Simulation summary

PBEsol+DMFT gives Hf2Nb2CN3 [#10] an electronic specific heat coefficient C_el/T of 7.984 mJ/(mol K²). r²SCAN gives Mg4Au5In [#123] an energy above the ground-state hull of 23 meV/atom, a cohesive energy of 3.16 eV/atom, a DOS at the Fermi level of 0.27 per eV per atom, a γ_band of 6.3 mJ/(mol K²), a volumetric mass density of 11.02 g/cm3 and a SOC-corrected formation energy of -0.526 eV/atom. r²SCAN, quasi-harmonic to first order, at constant pressure, with the electrons' part, if any predicts that Suzuki-type Li6MgBr8 [#225] has a heat capacity at constant pressure at 300 K (r2SCAN) of 387 J/(mol K). r²SCAN+U+rVV10 predicts that Tl3Mn2Br8 [C2/m] has an energy above the ground-state hull of 128 meV/atom, a DOS at the Fermi level of 0.35 per eV per atom, a γ_band of 10.7 mJ/(mol K²), a volumetric mass density of 5.16 g/cm3 and a SOC-corrected formation energy of -0.888 eV/atom. PBEsol+DMFT predicts that CoCu [#166] (external pressure of 10 GPa) has an electronic specific heat coefficient C_el/T of 33.08 mJ/(mol K²). r²SCAN+U predicts that Mn2FeF6 [#136] has a C_V at 50 K of 38.7 J/(mol K), a C_V at 100 K of 101.7 J/(mol K), a C_V at 200 K of 171.0 J/(mol K), a C_V at 298 K of 196.2 J/(mol K), a C_V at 600 K of 216.9 J/(mol K) and a C_V at 1000 K of 221.4 J/(mol K). When HfN (Fm-3m) is measured, the heat capacity is 40.4 J/(mol K). r²SCAN, quasi-harmonic to first order, at constant pressure, with the electrons' part, if any predicts that delta-HfN has a heat capacity at constant pressure at 300 K (r2SCAN) of 41.0 J/(mol K). PBEsol+DMFT gives RhPtAgAl [#216] (external pressure of 5 GPa) an electronic specific heat coefficient C_el/T of 5.280 mJ/(mol K²). r²SCAN predicts that Mg2AgAu2 [C2/m] has an energy above the ground-state hull of 100 meV/atom, a cohesive energy of 3.02 eV/atom, a DOS at the Fermi level of 0.26 per eV per atom, a γ_band of 3.05 mJ/(mol K²), a volumetric mass density of 10.44 g/cm3 and a SOC-corrected formation energy of -0.397 eV/atom. r²SCAN gives Mn3B4 [#71] a 50 K vibrational entropy of 1.4 J/(mol K), a 100 K vibrational entropy of 12.6 J/(mol K), a 200 K vibrational entropy of 51.8 J/(mol K), a 298 K vibrational entropy of 92.4 J/(mol K), a 600 K vibrational entropy of 189.7 J/(mol K) and a 1000 K vibrational entropy of 272.3 J/(mol K). r²SCAN predicts that ScIn2AlO6 [#146] has a 50 K vibrational entropy of 8 J/(mol K), a 100 K vibrational entropy of 35 J/(mol K), a 200 K vibrational entropy of 106 J/(mol K), a 298 K vibrational entropy of 172 J/(mol K), a 600 K vibrational entropy of 321 J/(mol K) and a 1000 K vibrational entropy of 442 J/(mol K). PET-OMAD-S (machine-learned potential) predicts that YCu4In [#216] has a lowest ω_opt(Γ) (< 0 if imaginary) of 101.3 1/cm, a direction-averaged CLTE at 300 K of 17.38 ppm/°C, a Grüneisen parameter at 300 K of 2.053, an isobaric heat capacity at 300 K of 148.20 J/(mol K) and a S(298.15 K) of 219.72 J/(mol K). r²SCAN gives TaNbNiPd [#99] an energy above the ground-state hull of 60 meV/atom, a cohesive energy of 6.04 eV/atom, a DOS at the Fermi level of 0.53 per eV per atom, a γ_band of 5.04 mJ/(mol K²), a volumetric mass density of 11.82 g/cm3 and a SOC-corrected formation energy of -0.259 eV/atom. r²SCAN+rVV10 predicts that C10H6Cl6CoN2 [#117] has a C_V at 50 K of 80 J/(mol K), a C_V at 100 K of 160 J/(mol K), a C_V at 200 K of 250 J/(mol K), a C_V at 298 K of 315 J/(mol K), a C_V at 600 K of 447 J/(mol K) and a C_V at 1000 K of 528 J/(mol K). In the lab, AgGaGeS4 (Fdd2) shows a heat capacity of 169 J/(mol K) (single crystal, 298 K). r²SCAN predicts that AgGaGeS4 [#82] has a C_V at 50 K of 49.0 J/(mol K), a C_V at 100 K of 92.4 J/(mol K), a C_V at 200 K of 139.3 J/(mol K), a C_V at 298 K of 156.1 J/(mol K), a C_V at 600 K of 169.4 J/(mol K) and a C_V at 1000 K of 172.9 J/(mol K). r²SCAN predicts that Co5Zn2AlB2 [P4/mbm] has an energy above the ground-state hull of 104 meV/atom, a cohesive energy of 4.40 eV/atom, a DOS at the Fermi level of 0.38 per eV per atom, a γ_band of 9.1 mJ/(mol K²) and a volumetric mass density of 7.81 g/cm3. r²SCAN predicts that Mg5Zr7 [#8] has an energy above the ground-state hull of 60 meV/atom, a cohesive energy of 3.99 eV/atom, a DOS at the Fermi level of 0.72 per eV per atom, a γ_band of 20.4 mJ/(mol K²) and a volumetric mass density of 4.60 g/cm3. PBEsol+DMFT predicts that LiNaNb2Se6 [#25] has an electronic specific heat coefficient C_el/T of 3.45 mJ/(mol K²). PBEsol+DMFT predicts that Ti6Al2C [#225] has an electronic specific heat coefficient C_el/T of 69.048 mJ/(mol K²). PBEsol+DMFT predicts that SrNiCuAl [#160] has an electronic specific heat coefficient C_el/T of 5.812 mJ/(mol K²). r²SCAN predicts that Fe4SnSb12 [#204] has an energy above the ground-state hull of 87 meV/atom, a cohesive energy of 3.00 eV/atom, a DOS at the Fermi level of 0.26 per eV per atom, a γ_band of 10.5 mJ/(mol K²), a volumetric mass density of 7.57 g/cm3 and a SOC-corrected formation energy of 0.088 eV/atom. PBEsol predicts that Ru3Rh [#221] has a direction-averaged CLTE at 300 K of 7.476 ppm/°C, a Grüneisen parameter at 300 K of 2.508, an isobaric heat capacity at 300 K of 98.20 J/(mol K) and a S(298.15 K) of 122.24 J/(mol K). r²SCAN predicts that ZrTi5Ni6 [#65] has an energy above the ground-state hull of 61 meV/atom, a cohesive energy of 5.10 eV/atom, a DOS at the Fermi level of 0.72 per eV per atom, a γ_band of 20.3 mJ/(mol K²) and a volumetric mass density of 6.78 g/cm3. PBEsol, harmonic predicts that Tb11CdAuGe8Si3O42 [#164] (element: Ge) has an edge ratio ν_high/ν_low of the lowest-frequency vibrational band gap calculated with PBEsol (1 if no gap opens) of 1, a PBEsol zero-point energy of 70.2 meV/atom, a vibrational entropy at 298 K (PBEsol) of 1208 J/(mol K), a mean vibration frequency ⟨ω⟩ of germanium atoms with the PBEsol functional of 267 1/cm, a germanium mean force constant ⟨F⟩ calculated with PBEsol of 363 N/m and a Ge RMS thermal displacement per Cartesian direction at 0 K from PBEsol of 0.0323 Å.